At the r2SCAN level, Be5Re3Hf4 in P63/mmc shows a density ρ of 12.35 g/cc, an E_hull (compound itself excluded from the hull) of 125 meV/atom, an E_coh per atom of 5.82 eV atom⁻¹ and a total density of states (TDOS) at EF of 0.58 per eV per atom. According to r²SCAN, averaged at 300 K, GaLaN2 in I-42d has an average hole effective mass of 1.59 m0. Experimentally, TiO2 (P21/c) has a density of 4.72 g/cm³ (akaogiite). Experimentally, TiO2 (rutile, P42/mnm) has a cohesive energy of 6.63 eV per atom. According to r2SCAN, baddeleyite TiO2 has a density ρ of 4.57 g/cc, an E_hull (compound itself excluded from the hull) of 41 meV/atom and an E_coh per atom of 6.74 eV atom⁻¹. According to r²SCAN+rVV10, Ti2CF2 MXene has an integrated solar absorptance A_sol of an optically flat surface of 46 %, a plasmonic quality factor −ε1/ε2 at 633 nm of 0.00 and a R(633 nm) of 48 %.